Simulation summary

compound; system; method; remark; result
non-crystalline ZrO2; yttrium incorporated on the zirconium site (Y_Zr), averaged over sites, EF = E_VBM, chemical potentials from hcp Y and ω-phase Zr; r2SCAN meta-GGA; "the same calculation in HSE06 failed its lab check; a learned potential made the glass"; "formation energy of the defect with charge 0 2.17 eV; formation energy of the defect with charge -1 2.48 eV"
non-crystalline TiO2; iron in an interstitial position (Fe_i), average over sites, Fermi level at the valence band maximum, chemical potential of Fe set to bcc metal; r2SCAN meta-GGA; "the same calculation in HSE06 failed its lab check; a learned potential made the glass"; "formation energy of the defect with charge +4 -7.10 eV; formation energy of the defect with charge +3 -6.39 eV; formation energy of the defect with charge +2 -4.56 eV; formation energy of the defect with charge +1 -1.79 eV; formation energy of the defect with charge 0 1.16 eV"